CuMg$_{4}$Zn$_{2}$ (R$\bar{3}$m, #166) | DFT (r2SCAN) | Zn quadrupolar coupling constant C$_{Q}$ (absolute value) 1.26 MHz | max. NQR freq. (Zn) 0.377 MHz
FeMn$_{3}$Ta$_{2}$ (R$\bar{3}$m, #166) | DFT (r2SCAN) | Mn quadrupolar coupling constant C$_{Q}$ (absolute value) 13.2 MHz | max. NQR freq. (Mn) 3.96 MHz | electric field gradient V$_{zz}$ at Fe -2.72 ×10²¹ V/m² | η$_{Q}$(Fe) 0.00
LaPd2In5 (Immm) | DFT (r2SCAN) | Pd quadrupolar coupling constant C$_{Q}$ (absolute value) 15.3 MHz | max. NQR freq. (Pd) 4.54 MHz
CrRuTaV (P4mm, #99) | DFT (r2SCAN) | V quadrupolar coupling constant C$_{Q}$ (absolute value) 1.11 MHz | max. NQR freq. (V) 0.238 MHz | electric field gradient V$_{zz}$ at Cr 1.86 ×10²¹ V/m² | η$_{Q}$(Cr) 0.00 | Cr quadrupolar coupling constant C$_{Q}$ (absolute value) 6.74 MHz | max. NQR freq. (Cr) 3.37 MHz
InPd$_{4}$Sb (Pnma, #62) | DFT (r2SCAN) | Sb quadrupolar coupling constant C$_{Q}$ (absolute value) 168 MHz | max. NQR freq. (Sb) 47.3 MHz
MnZrO4 (P2/c) | r²SCAN+U | Zr quadrupolar coupling constant C$_{Q}$ (absolute value) 50.1 MHz | max. NQR freq. (Zr) 14.4 MHz
KNa2ScBr6 (R3) | r²SCAN+rVV10 | Sc quadrupolar coupling constant C$_{Q}$ (absolute value) 1.20 MHz | max. NQR freq. (Sc) 0.258 MHz
Ba$_{4}$Cu$_{3}$O$_{9}$Sn (Pm$\bar{3}$n, #223) | r²SCAN+U | Cu quadrupolar coupling constant C$_{Q}$ (absolute value) 19.5 MHz | max. NQR freq. (Cu) 9.80 MHz | electric field gradient V$_{zz}$ at Sn 0.091 ×10²¹ V/m² | η$_{Q}$(Sn) 0.02
MgNi$_{2}$Zr (P4/mmm, #123) | DFT (r2SCAN) | Zr quadrupolar coupling constant C$_{Q}$ (absolute value) 1.79 MHz | max. NQR freq. (Zr) 0.537 MHz | electric field gradient V$_{zz}$ at Ni -1.61 ×10²¹ V/m² | η$_{Q}$(Ni) 0.00 | Ni quadrupolar coupling constant C$_{Q}$ (absolute value) 6.30 MHz | max. NQR freq. (Ni) 3.15 MHz
Nb$_{2}$PtZn (Pmmm, #47) | DFT (r2SCAN) | Zn quadrupolar coupling constant C$_{Q}$ (absolute value) 13.0 MHz | max. NQR freq. (Zn) 3.81 MHz
Cs3RbK4I8 (R-3m) | r²SCAN+rVV10 | Rb quadrupolar coupling constant C$_{Q}$ (absolute value) 4.31 MHz | max. NQR freq. (Rb) 2.15 MHz
O$_{6}$PaScV (C2, #5) | DFT (r2SCAN) | V quadrupolar coupling constant C$_{Q}$ (absolute value) 4.78 MHz | max. NQR freq. (V) 1.02 MHz
Ca$_{2}$P$_{3}$Sr$_{3}$ (P6$_{3}$/mcm, #193) | r²SCAN+rVV10 | Ca quadrupolar coupling constant C$_{Q}$ (absolute value) 0.322 MHz | max. NQR freq. (Ca) 0.069 MHz | electric field gradient V$_{zz}$ at P -3.00 ×10²¹ V/m² | η$_{Q}$(P) 0.05
Br$_{6}$InMgNa (P$\bar{3}$1c, #163) | r²SCAN+rVV10 | Mg quadrupolar coupling constant C$_{Q}$ (absolute value) 0.157 MHz | max. NQR freq. (Mg) 0.047 MHz | electric field gradient V$_{zz}$ at In 0.28 ×10²¹ V/m² | η$_{Q}$(In) 0.00 | In quadrupolar coupling constant C$_{Q}$ (absolute value) 5.25 MHz | max. NQR freq. (In) 0.875 MHz
Fe$_{9}$HfTi$_{2}$ (R$\bar{3}$m, #166) | DFT (r2SCAN) | Ti quadrupolar coupling constant C$_{Q}$ (absolute value) 1.82 MHz | max. NQR freq. (Ti) 0.391 MHz
MnNbPt$_{6}$ (P4/mmm, #123) | DFT (r2SCAN) | Mn quadrupolar coupling constant C$_{Q}$ (absolute value) 7.86 MHz | max. NQR freq. (Mn) 2.36 MHz